crystal  symmetry  case  theory  result  expt.
Ru2O3F3  R-3, #148  -  DFT-r2SCAN  vibrational contribution to the entropy at 50 K 8.0 J/(mol K); vibrational contribution to the entropy at 100 K 34.4 J/(mol K); vibrational contribution to the entropy at 200 K 100.0 J/(mol K); vibrational contribution to the entropy at 298 K 156.0 J/(mol K); vibrational contribution to the entropy at 600 K 277.6 J/(mol K); vibrational contribution to the entropy at 1000 K 374.4 J/(mol K)  -
TeSe5  C2, #5  -  PET-OMAD-S (machine-learned potential)  orientation-averaged linear thermal expansion coefficient αL(300 K) 24.20 ppm/K; heat-capacity-weighted average of the mode Grüneisen parameters at 300 K 1.255; CP(T = 300 K) 148.56 J/(mol K); absolute entropy at 298.15 K 246.66 J/(mol K)  -
Co2TaTe3  P21/m  -  r2SCAN+rVV10  E above hull 62 meV/atom; E_coh 4.55 eV/atom; Fermi-level density of states 0.25 per eV per atom; γ_band 3.54 mJ/(mol K²); ρ 8.24 g/cm³; E_form (SOC) -0.238 eV/atom  -
In3AuAgIrY3  P-6, #174  -  DFT-r2SCAN  E above hull 0.0 meV/atom; E_coh 4.43 eV/atom; Fermi-level density of states 0.50 per eV per atom; γ_band 10.53 mJ/(mol K²); ρ 9.16 g/cm³; E_form (SOC) -0.773 eV/atom  -
AuSn4 with Ni on 2 of 4 Au sites  -  -  DFT-r2SCAN  volume change on formation from the elements -3.09 %; formation enthalpy -0.0900 eV/atom; signed distance to the convex hull of competing phases (negative if stable) 0.019 eV/atom  -
Ni3InGe2  P6/mmm  element: In  a learned potential, harmonic, at constant volume, without any electrons' part, on a structure that the potential relaxed and DFT didn't  harmonic heat capacity at 298 K by a learned potential 139.8 J/(mol K)  -
RhYb  Pm-3m, #221  -  DFT-r2SCAN  vibrational contribution to the entropy at 50 K 12.2 J/(mol K); vibrational contribution to the entropy at 100 K 35.2 J/(mol K); vibrational contribution to the entropy at 200 K 66.2 J/(mol K); vibrational contribution to the entropy at 298 K 85.4 J/(mol K); vibrational contribution to the entropy at 600 K 119.8 J/(mol K); vibrational contribution to the entropy at 1000 K 145.2 J/(mol K)  -
RuFe2Sr3O9  P-3m1, #164  -  r2SCAN+U  E above hull 17 meV/atom; Fermi-level density of states 0.07 per eV per atom; γ_band 2.6 mJ/(mol K²); ρ 5.77 g/cm³  -
CoLu2Ge2  C2/m, #12  -  DFT-r2SCAN  E above hull 12 meV/atom; E_coh 4.96 eV/atom; Fermi-level density of states 0.47 per eV per atom; γ_band 5.60 mJ/(mol K²); ρ 10.03 g/cm³  -
RuIn3  P42/mnm  -  DFT-r2SCAN  vibrational contribution to the entropy at 50 K 22.0 J/(mol K); vibrational contribution to the entropy at 100 K 62.0 J/(mol K); vibrational contribution to the entropy at 200 K 120.0 J/(mol K); vibrational contribution to the entropy at 298 K 157.6 J/(mol K); vibrational contribution to the entropy at 600 K 226.0 J/(mol K); vibrational contribution to the entropy at 1000 K 276.4 J/(mol K)  -
WVHfSi6  Fmm2, #42  -  PBEsol+DMFT  γel 5.355 mJ/(mol K²)  -
PaTlO3  Pm-3m, #221  -  r2SCAN, harmonic  vib. entropy (298 K, r2SCAN) 167.0 J/(mol K); r2SCAN wavenumber of the highest optical mode at Γ excluding the non-analytical term 408 cm-1; largest-magnitude imaginary frequency in the r2SCAN phonon spectrum (shown as negative, 0 if none) 0 cm-1; lowest zone-center optical phonon frequency (r2SCAN, negative if imaginary) 52.2 cm-1; r²SCAN mean phonon frequency 216 cm-1; r2SCAN zero-point vibrational energy 40.1 meV/atom  -
Al4Ga3MgCa2  P-4m2, #115  -  DFT-r2SCAN  E above hull 44 meV/atom; E_coh 3.20 eV/atom; Fermi-level density of states 0.22 per eV per atom; γ_band 5.3 mJ/(mol K²); ρ 3.39 g/cm³  -
LiKSe  P4/nmm, #129  -  PET-OMAD-S (machine-learned potential)  softest optical mode frequency at q = 0 (negative if unstable) 89.96 cm-1; orientation-averaged linear thermal expansion coefficient αL(300 K) 29.80 ppm/K; linear thermal expansion coefficient perpendicular to the c axis at 300 K 25.03 ppm/K; linear thermal expansivity along c at 300 K 39.35 ppm/K; heat-capacity-weighted average of the mode Grüneisen parameters at 300 K 1.351; CP(T = 300 K) 72.03 J/(mol K)  -
Al2Tl2Cd2Ti9C5  R3m, #160  -  r2SCAN+rVV10, harmonic  r2SCAN ratio of the top to the bottom of the first phonon gap (1 if gapless) 1.36; r2SCAN zero-point vibrational energy 58.6 meV/atom; vib. entropy (298 K, r2SCAN) 460 J/(mol K)  -
(001) WTiSi surface  Pnma, #62  8.0 Å thick  PBEsol+DMFT  γel 4.569 mJ/(mol K²)  -
Pd2Ba8As  P-1, #2  -  r2SCAN+rVV10  E above hull 56 meV/atom; E_coh 3.20 eV/atom; Fermi-level density of states 0.56 per eV per atom; γ_band 14.4 mJ/(mol K²); ρ 4.80 g/cm³  -
Ir4Mg2SrSi4  I-42m, #121  -  DFT-r2SCAN  E above hull 59 meV/atom; E_coh 5.55 eV/atom; Fermi-level density of states 0.40 per eV per atom; γ_band 10.3 mJ/(mol K²); ρ 8.59 g/cm³; E_form (SOC) -0.774 eV/atom  -
CuPuAsF  P4/nmm, #129  -  DFT-r2SCAN  E above hull 0.0 meV/atom; E_coh 4.62 eV/atom; Fermi-level density of states 0.10 per eV per atom; γ_band 0.92 mJ/(mol K²); ρ 10.09 g/cm³; E_form (SOC) -1.872 eV/atom  -
laurite (ruthenium(IV) sulfide) (RuS2)  -  -  DFT-PBEsol  softest optical mode frequency at q = 0 (negative if unstable) 178.7 cm-1; orientation-averaged linear thermal expansion coefficient αL(300 K) 5.942 ppm/K; heat-capacity-weighted average of the mode Grüneisen parameters at 300 K 1.494; CP(T = 300 K) 62.19 J/(mol K); absolute entropy at 298.15 K 55.77 J/(mol K)  heat capacity = 14.861 cal/(mol K) (298 K), standard entropy = 54.4 J/(mol K) (pyrite type, 298 K)
Sn3ScAg2Se6  C2/m, #12  -  DFT-r2SCAN  E above hull 55 meV/atom; E_coh 3.53 eV/atom; Fermi-level density of states 0.22 per eV per atom; γ_band 6.2 mJ/(mol K²); ρ 6.22 g/cm³; E_form (SOC) -0.631 eV/atom  -
Al4Co5Hf  P4/mmm, #123  -  DFT-r2SCAN  E above hull 78 meV/atom; E_coh 4.90 eV/atom; Fermi-level density of states 0.26 per eV per atom; γ_band 6.2 mJ/(mol K²); ρ 7.81 g/cm³; E_form (SOC) -0.468 eV/atom  -
Ca2CuO3  Immm  -  DFT-PBEsol  softest optical mode frequency at q = 0 (negative if unstable) 163.1 cm-1; orientation-averaged linear thermal expansion coefficient αL(300 K) 12.89 ppm/K; heat-capacity-weighted average of the mode Grüneisen parameters at 300 K 1.605; CP(T = 300 K) 128.04 J/(mol K); absolute entropy at 298.15 K 128.94 J/(mol K)  -
Mo3W4Ta  Pmmm, #47  -  DFT-r2SCAN  E above hull 28 meV/atom; E_coh 7.14 eV/atom; Fermi-level density of states 0.39 per eV per atom; γ_band 7.36 mJ/(mol K²); ρ 15.61 g/cm³; E_form (SOC) -0.043 eV/atom  -
Ti2W3As4  Cm  -  DFT-r2SCAN  E above hull 94 meV/atom; E_coh 5.39 eV/atom; Fermi-level density of states 0.31 per eV per atom; γ_band 6.57 mJ/(mol K²); ρ 10.23 g/cm³; E_form (SOC) -0.398 eV/atom  -
Ru3W  P-6m2, #187  -  DFT-r2SCAN  Cv (T = 50 K) 23.6 J/(mol K); Cv (T = 100 K) 62.4 J/(mol K); Cv (T = 200 K) 88.0 J/(mol K); Cv (T = 298 K) 94.0 J/(mol K); Cv (T = 600 K) 98.4 J/(mol K); Cv (T = 1000 K) 99.2 J/(mol K)  -
ordered TiP0.5Sb0.5  P6_3/mmc, #194  -  PBEsol+DMFT  γel 2.178 mJ/(mol K²)  -
Al3Ru4Si  R-3m, #166  -  DFT-r2SCAN  E above hull 0.0 meV/atom; E_coh 5.83 eV/atom; Fermi-level density of states 0.64 per eV per atom; γ_band 12.00 mJ/(mol K²); ρ 8.22 g/cm³  -
Pt2MgSr2  Immm, #71  -  DFT-r2SCAN  E above hull 10 meV/atom; E_coh 4.16 eV/atom; Fermi-level density of states 0.44 per eV per atom; γ_band 5.15 mJ/(mol K²); ρ 7.94 g/cm³; E_form (SOC) -0.792 eV/atom  -
Fe5YbP3  Pnma, #62  -  DFT-r2SCAN  E above hull 0.0 meV/atom; E_coh 4.54 eV/atom; Fermi-level density of states 0.50 per eV per atom; γ_band 10.71 mJ/(mol K²); ρ 7.64 g/cm³; E_form (SOC) -0.606 eV/atom  -
BaAg4Ge2  Cmmm  -  DFT-r2SCAN  E above hull 51 meV/atom; E_coh 3.26 eV/atom; Fermi-level density of states 0.37 per eV per atom; γ_band 6.16 mJ/(mol K²); ρ 7.88 g/cm³  -
Al8Pt3Ni  Pm-3m, #221  -  PBEsol+DMFT  γel 10.66 mJ/(mol K²)  -